First-principles data

Crystal; Space group; Theory; Remark; Result
ZrGeTe4; Cmc21; r²SCAN with spin–orbit coupling; The undoped crystal's own electrons and holes change the coefficient by 10 μV/K or more up to 10¹⁹ per cm³ at 600 K and up to 10¹⁹ at 900 K, and the second set's often at heavier doping and lower temperature too. Those values, of which some even have their sign reversed, hang on the gap, and on giving electrons and holes the same relaxation time. r2SCAN usually makes a gap too narrow. HSE06 gives these bands a gap of 0.62 eV; "c-axis electrical conductivity per relaxation time σ/τ of the undoped material at 300 K 0.0010 ×10¹⁸ per Ω m s; c-axis electrical conductivity per relaxation time σ/τ of the undoped material at 600 K 0.10 ×10¹⁸ per Ω m s; c-axis electrical conductivity per relaxation time σ/τ of the undoped material at 900 K 0.57 ×10¹⁸ per Ω m s"
cubic NdRh3C; Pm-3m; r²SCAN with spin–orbit coupling; The undoped crystal's own electrons and holes change the coefficient by 10 μV/K or more up to 10²¹ per cm³ at 300 K, up to 10²¹ at 600 K and up to 10²¹ at 900 K, and the second set's often at heavier doping and lower temperature too. Those values, of which some even have their sign reversed, hang on the overlap, and on giving electrons and holes the same relaxation time. r2SCAN can close a real gap. In the DFT code and without spin-orbit coupling, HSE06 gives these bands no gap; "undoped conductivity σ divided by scattering time τ at 300 K 140 ×10¹⁸ per Ω m s; undoped conductivity σ divided by scattering time τ at 600 K 140 ×10¹⁸ per Ω m s; undoped conductivity σ divided by scattering time τ at 900 K 140 ×10¹⁸ per Ω m s"
orthorhombic SrSnSeS; Pmm2; HSE06 with spin–orbit coupling; -; "undoped conductivity σ along lattice vector a divided by scattering time τ at 300 K 6.1e-05 ×10¹⁸ per Ω m s; undoped conductivity σ along lattice vector a divided by scattering time τ at 600 K 0.018 ×10¹⁸ per Ω m s; undoped conductivity σ along lattice vector a divided by scattering time τ at 900 K 0.16 ×10¹⁸ per Ω m s; relaxation-time-normalized electrical conductivity of the undoped crystal parallel to the b axis at 300 K 0.00013 ×10¹⁸ per Ω m s; relaxation-time-normalized electrical conductivity of the undoped crystal parallel to the b axis at 600 K 0.036 ×10¹⁸ per Ω m s; relaxation-time-normalized electrical conductivity of the undoped crystal parallel to the b axis at 900 K 0.31 ×10¹⁸ per Ω m s"
rhombohedral Ba3V2Se8; R-3m; HSE06 with spin–orbit coupling; -; "undoped conductivity σ along lattice vector a divided by scattering time τ at 900 K 0.0021 ×10¹⁸ per Ω m s; c-axis electrical conductivity per relaxation time σ/τ of the undoped material at 900 K 0.00037 ×10¹⁸ per Ω m s"
monoclinic As2TeSe2; C2/m; r²SCAN with spin–orbit coupling; The undoped crystal's own electrons and holes change the coefficient by 10 μV/K or more up to 10¹⁸ per cm³ at 600 K and up to 10¹⁹ at 900 K, and the second set's often at heavier doping and lower temperature too. Those values, of which some even have their sign reversed, hang on the gap, and on giving electrons and holes the same relaxation time. r2SCAN usually makes a gap too narrow. HSE06 gives these bands a gap of 0.91 eV; "intrinsic conductivity per unit relaxation time (σ/τ) along the best-conducting principal axis at T = 600 K 0.025 ×10¹⁸ per Ω m s; intrinsic conductivity per unit relaxation time (σ/τ) along the best-conducting principal axis at T = 900 K 0.41 ×10¹⁸ per Ω m s; second-highest principal conductivity over scattering time at 600 K without doping 0.014 ×10¹⁸ per Ω m s; second-highest principal conductivity over scattering time at 900 K without doping 0.21 ×10¹⁸ per Ω m s; undoped σ/τ along the least conducting axis at 600 K 0.0033 ×10¹⁸ per Ω m s; undoped σ/τ along the least conducting axis at 900 K 0.072 ×10¹⁸ per Ω m s"
orthorhombic InI; Cmcm; HSE06 with spin–orbit coupling; -; "undoped conductivity σ along lattice vector a divided by scattering time τ at 900 K 0.0011 ×10¹⁸ per Ω m s; relaxation-time-normalized electrical conductivity of the undoped crystal parallel to the b axis at 900 K 0.00059 ×10¹⁸ per Ω m s; c-axis electrical conductivity per relaxation time σ/τ of the undoped material at 900 K 0.0022 ×10¹⁸ per Ω m s"
tetragonal Ag2HgSiTe4; I-42m; r²SCAN with spin–orbit coupling; The undoped crystal's own electrons and holes change the coefficient by 10 μV/K or more up to 10¹⁸ per cm³ at 300 K, up to 10¹⁹ at 600 K and up to 10²⁰ at 900 K, and the second set's often at heavier doping and lower temperature too. Those values, of which some even have their sign reversed, hang on the gap, and on giving electrons and holes the same relaxation time. r2SCAN usually makes a gap too narrow. HSE06 gives these bands a gap of 0.48 eV; "undoped conductivity σ along lattice vector a divided by scattering time τ at 300 K 0.14 ×10¹⁸ per Ω m s; undoped conductivity σ along lattice vector a divided by scattering time τ at 600 K 0.85 ×10¹⁸ per Ω m s; undoped conductivity σ along lattice vector a divided by scattering time τ at 900 K 2.6 ×10¹⁸ per Ω m s; c-axis electrical conductivity per relaxation time σ/τ of the undoped material at 300 K 0.10 ×10¹⁸ per Ω m s; c-axis electrical conductivity per relaxation time σ/τ of the undoped material at 600 K 0.57 ×10¹⁸ per Ω m s; c-axis electrical conductivity per relaxation time σ/τ of the undoped material at 900 K 1.5 ×10¹⁸ per Ω m s"
tetradymite-type Sb2Te2Se; -; HSE06 with spin–orbit coupling; -; "undoped conductivity σ divided by scattering time τ at 600 K 0.43 ×10¹⁸ per Ω m s; undoped conductivity σ divided by scattering time τ at 900 K 1.3 ×10¹⁸ per Ω m s"
tetragonal AuInTe2; I-42m; HSE06 with spin–orbit coupling; -; undoped conductivity σ divided by scattering time τ at 900 K 0.00019 ×10¹⁸ per Ω m s
rhombohedral Ir2Se3; R-3c; r²SCAN with spin–orbit coupling; The undoped crystal's own electrons and holes change the coefficient by 10 μV/K or more up to 10¹⁸ per cm³ at 600 K and up to 10¹⁹ at 900 K, and the second set's often at heavier doping and lower temperature too. Those values hang on the gap, and on giving electrons and holes the same relaxation time. r2SCAN usually makes a gap too narrow. HSE06 gives these bands a gap of 1.07 eV; "undoped conductivity σ divided by scattering time τ at 300 K 6.6e-05 ×10¹⁸ per Ω m s; undoped conductivity σ divided by scattering time τ at 600 K 0.037 ×10¹⁸ per Ω m s; undoped conductivity σ divided by scattering time τ at 900 K 0.45 ×10¹⁸ per Ω m s"
orthorhombic TcP3; Pnma; r²SCAN with spin–orbit coupling; The undoped crystal's own electrons and holes change the coefficient by 10 μV/K or more up to 10¹⁹ per cm³ at 600 K and up to 10²⁰ at 900 K, and the second set's often at heavier doping and lower temperature too. Those values, of which some even have their sign reversed, hang on the gap, and on giving electrons and holes the same relaxation time. r2SCAN usually makes a gap too narrow. HSE06 gives these bands a gap of 0.90 eV; "undoped conductivity σ divided by scattering time τ at 300 K 0.00029 ×10¹⁸ per Ω m s; undoped conductivity σ divided by scattering time τ at 600 K 0.093 ×10¹⁸ per Ω m s; undoped conductivity σ divided by scattering time τ at 900 K 0.82 ×10¹⁸ per Ω m s"
Ca3SiO; Pm-3m; HSE06 with spin–orbit coupling; -; "undoped conductivity σ divided by scattering time τ at 300 K 0.00026 ×10¹⁸ per Ω m s; undoped conductivity σ divided by scattering time τ at 600 K 0.064 ×10¹⁸ per Ω m s; undoped conductivity σ divided by scattering time τ at 900 K 0.52 ×10¹⁸ per Ω m s"
tetragonal AgCuZnSiTe4; I-4; HSE06 with spin–orbit coupling; -; "undoped conductivity σ along lattice vector a divided by scattering time τ at 600 K 0.0017 ×10¹⁸ per Ω m s; undoped conductivity σ along lattice vector a divided by scattering time τ at 900 K 0.045 ×10¹⁸ per Ω m s; c-axis electrical conductivity per relaxation time σ/τ of the undoped material at 600 K 0.0014 ×10¹⁸ per Ω m s; c-axis electrical conductivity per relaxation time σ/τ of the undoped material at 900 K 0.036 ×10¹⁸ per Ω m s"
tetragonal Tl2HgSiSe4; I-42m; r²SCAN with spin–orbit coupling; The undoped crystal's own electrons and holes change the coefficient by 10 μV/K or more up to 10¹⁸ per cm³ at 900 K, and the second set's often at heavier doping and lower temperature too. Those values hang on the gap, and on giving electrons and holes the same relaxation time. r2SCAN usually makes a gap too narrow. HSE06 gives these bands a gap of 1.10 eV; "undoped conductivity σ along lattice vector a divided by scattering time τ at 600 K 0.00071 ×10¹⁸ per Ω m s; undoped conductivity σ along lattice vector a divided by scattering time τ at 900 K 0.023 ×10¹⁸ per Ω m s; c-axis electrical conductivity per relaxation time σ/τ of the undoped material at 600 K 0.00085 ×10¹⁸ per Ω m s; c-axis electrical conductivity per relaxation time σ/τ of the undoped material at 900 K 0.033 ×10¹⁸ per Ω m s"
monoclinic SrAs3; C2/m; r²SCAN with spin–orbit coupling; The undoped crystal's own electrons and holes change the coefficient by 10 μV/K or more up to 10²⁰ per cm³ at 300 K, up to 10²⁰ at 600 K and up to 10²⁰ at 900 K, and the second set's often at heavier doping and lower temperature too. Those values, of which some even have their sign reversed, hang on the overlap, and on giving electrons and holes the same relaxation time. r2SCAN can close a real gap; "undoped conductivity σ divided by scattering time τ at 300 K 18 ×10¹⁸ per Ω m s; undoped conductivity σ divided by scattering time τ at 600 K 21 ×10¹⁸ per Ω m s; undoped conductivity σ divided by scattering time τ at 900 K 26 ×10¹⁸ per Ω m s"
delafossite-type CuTaN2; -; HSE06 with spin–orbit coupling; -; "undoped conductivity σ along lattice vector a divided by scattering time τ at 900 K 0.0017 ×10¹⁸ per Ω m s; c-axis electrical conductivity per relaxation time σ/τ of the undoped material at 900 K 0.0012 ×10¹⁸ per Ω m s"
hexagonal LuPt2B; P6_222; r²SCAN with spin–orbit coupling; The undoped crystal's own electrons and holes change the coefficient by 10 μV/K or more up to 10²¹ per cm³ at 300 K, up to 10²¹ at 600 K and up to 10²¹ at 900 K, and the second set's often at heavier doping and lower temperature too. Those values, of which some even have their sign reversed, hang on the overlap, and on giving electrons and holes the same relaxation time. r2SCAN can close a real gap. HSE06 gives these bands no gap; "undoped conductivity σ along lattice vector a divided by scattering time τ at 300 K 33 ×10¹⁸ per Ω m s; undoped conductivity σ along lattice vector a divided by scattering time τ at 600 K 34 ×10¹⁸ per Ω m s; undoped conductivity σ along lattice vector a divided by scattering time τ at 900 K 38 ×10¹⁸ per Ω m s; c-axis electrical conductivity per relaxation time σ/τ of the undoped material at 300 K 48 ×10¹⁸ per Ω m s; c-axis electrical conductivity per relaxation time σ/τ of the undoped material at 600 K 59 ×10¹⁸ per Ω m s; c-axis electrical conductivity per relaxation time σ/τ of the undoped material at 900 K 71 ×10¹⁸ per Ω m s"
hexagonal WSeS; P-6m2; r²SCAN with spin–orbit coupling; The undoped crystal's own electrons and holes change the coefficient by 10 μV/K or more up to 10¹⁸ per cm³ at 600 K and up to 10¹⁹ at 900 K, and the second set's often at heavier doping and lower temperature too. Those values hang on the gap, and on giving electrons and holes the same relaxation time. r2SCAN usually makes a gap too narrow. HSE06 gives these bands a gap of 0.98 eV; "undoped conductivity σ along lattice vector a divided by scattering time τ at 600 K 0.011 ×10¹⁸ per Ω m s; undoped conductivity σ along lattice vector a divided by scattering time τ at 900 K 0.18 ×10¹⁸ per Ω m s; c-axis electrical conductivity per relaxation time σ/τ of the undoped material at 600 K 0.00054 ×10¹⁸ per Ω m s; c-axis electrical conductivity per relaxation time σ/τ of the undoped material at 900 K 0.015 ×10¹⁸ per Ω m s"
tetragonal ZnInGaSe4; I-4; r²SCAN with spin–orbit coupling; -; "undoped conductivity σ along lattice vector a divided by scattering time τ at 900 K 0.00022 ×10¹⁸ per Ω m s; c-axis electrical conductivity per relaxation time σ/τ of the undoped material at 900 K 0.00019 ×10¹⁸ per Ω m s"
orthorhombic SiSe; Cmc2_1; HSE06 with spin–orbit coupling; -; "undoped conductivity σ along lattice vector a divided by scattering time τ at 600 K 0.00020 ×10¹⁸ per Ω m s; undoped conductivity σ along lattice vector a divided by scattering time τ at 900 K 0.0093 ×10¹⁸ per Ω m s; relaxation-time-normalized electrical conductivity of the undoped crystal parallel to the b axis at 600 K 0.00013 ×10¹⁸ per Ω m s; relaxation-time-normalized electrical conductivity of the undoped crystal parallel to the b axis at 900 K 0.0056 ×10¹⁸ per Ω m s; c-axis electrical conductivity per relaxation time σ/τ of the undoped material at 600 K 0.00074 ×10¹⁸ per Ω m s; c-axis electrical conductivity per relaxation time σ/τ of the undoped material at 900 K 0.035 ×10¹⁸ per Ω m s"
Ag2HgGeSe2S2; Fmm2; r²SCAN with spin–orbit coupling; The undoped crystal's own electrons and holes change the coefficient by 10 μV/K or more up to 10¹⁸ per cm³ at 300 K, up to 10¹⁹ at 600 K and up to 10²⁰ at 900 K, and the second set's often at heavier doping and lower temperature too. Those values, of which some even have their sign reversed, hang on the gap, and on giving electrons and holes the same relaxation time. r2SCAN usually makes a gap too narrow. HSE06 gives these bands a gap of 0.82 eV; "c-axis electrical conductivity per relaxation time σ/τ of the undoped material at 300 K 0.016 ×10¹⁸ per Ω m s; c-axis electrical conductivity per relaxation time σ/τ of the undoped material at 600 K 0.39 ×10¹⁸ per Ω m s; c-axis electrical conductivity per relaxation time σ/τ of the undoped material at 900 K 1.3 ×10¹⁸ per Ω m s"
tetragonal ordered Sn0.8Ge0.2Se; I4; HSE06 with spin–orbit coupling; -; "undoped conductivity σ divided by scattering time τ at 300 K 0.0071 ×10¹⁸ per Ω m s; undoped conductivity σ divided by scattering time τ at 600 K 0.46 ×10¹⁸ per Ω m s; undoped conductivity σ divided by scattering time τ at 900 K 2.4 ×10¹⁸ per Ω m s"
WO3; Pm-3m; r²SCAN with spin–orbit coupling; The undoped crystal's own electrons and holes change the coefficient by 10 μV/K or more up to 10¹⁸ per cm³ at 600 K and up to 10²⁰ at 900 K, and the second set's often at heavier doping and lower temperature too. Those values, of which some even have their sign reversed, hang on the gap, and on giving electrons and holes the same relaxation time. r2SCAN usually makes a gap too narrow. HSE06 gives these bands a gap of 1.51 eV; "undoped conductivity σ divided by scattering time τ at 600 K 0.018 ×10¹⁸ per Ω m s; undoped conductivity σ divided by scattering time τ at 900 K 0.37 ×10¹⁸ per Ω m s"